First-principles data

At the DFT-r2SCAN level, RbAsN2 in I-42d shows a volume of the unit cell of 248.2 Å³, a number of formula units Z of 4 and a volume per atom of 15.51 Å³.
According to DFT-r2SCAN, CoSiSe in P21/c, #14 has a volume of the unit cell (Z = 4) of 177.5 Å³.
At the SevenNet-l3i5 (machine-learned potential) level, TaGe in F-43m, #216 shows a volume of the unit cell of 199.0 Å³, a number of formula units Z of 4 and a volume per atom of 24.87 Å³.
According to SevenNet-0 (machine-learned potential), titanium(IV) selenide in I41/amd, #141 has a unit-cell volume (Z = 4) of 275.7 Å³.
At the r²SCAN+rVV10 level, Sn2Sb2O5 in P-3m1 shows a unit-cell volume (9 atoms) of 141.5 Å³ and a volume per atom of 15.72 Å³.
According to PET-OMat-S (machine-learned potential), Zr8In4Al3Ga in I4/mmm, #139 has a volume of the conventional unit cell (32 atoms) of 663.1 Å³.
According to DFT-PBEsol, Fe2PdCu in P3m1, #156 has a unit cell volume (Z = 1) of 49.55 Å³ and a volume per atom of 12.39 Å³.
At the DFT-r2SCAN level, Mo4Ir5Ge in P21 shows a unit-cell volume of 1195 Å³ and a number of atoms in the cell of 80.
At the DFT-PBEsol level, Au2Zn in C2/m, #12 shows a unit cell volume (Z = 2) of 95.17 Å³.
According to DFT-r2SCAN, beta-dilithium sulfate has a volume of the conventional unit cell of 326.5 Å³ and a number of formula units Z of 4.
At the DFT-PBEsol level, KLaSn2O6 in P4/mmm, #123 shows a unit-cell volume (10 atoms) of 134.0 Å³.
At the DFT-r2SCAN level, indium(II) sulfide in P63/mmc, #194 shows a cell volume of 220.1 Å³ and a number of formula units Z of 4.